crystal; symmetry; functional; ΔE (vs. Pmm2 phase) [meV atom⁻¹]
L12 PdAu3; Pm-3m; SCAN; -31.63